Calculated properties

- K2TlGaCl4 (P2/m): r2SCAN+rVV10 volume 30.1 Å³ per atom
- Sc6Mg5Zn (Cmmm): r²SCAN energy of formation -0.08 eV per atom
- Ti2Sn3SSe9 (P1), P substituting for Se (site 6 of 9), 1 in 18: HSE12s density of states within about 0.4 eV of the Fermi level 0.288 states/eV per atom
- Ru<sub>5</sub>Sc<sub>3</sub>Si<sub>2</sub> (#127): r²SCAN colour CIELAB (L*) 73, colour CIELAB (a*) -2, colour CIELAB (b*) -3, colour CIELAB (C*) 4
- V<sub>2</sub>B<sub>3</sub>(010) (Cmcm)/TiO<sub>2</sub>(100) (P4<sub>2</sub>/mnm) interface: r2SCAN+rVV10 shortest distance across 1.85 Å, interface dipole -1.37 eV
- glassy Zr<sub>0.52</sub>Al<sub>0.48</sub>O<sub>1.76</sub>: r2SCAN+rVV10 (remark: a learned potential made the glass) density 4.575 g/cm³, Young's modulus 148 GPa, mean coordination of the cations 5.67, mean bond length 2.009 Å, formation energy -3.46 eV/atom
- P63/mmc CuScO2(11-22) on I-42d CuGaSe2(101): r2SCAN+rVV10 with HSE06 band edges valence offset (film less substrate) -1.01 eV, conduction offset (film less substrate) 1.28 eV
- L12 Pt<sub>3</sub>Fe (#221): PBE spin moment of Fe 3.31 μB, spin moment of Pt 0.00 μB [measured: ordered moment 3.3 μB (for Fe)]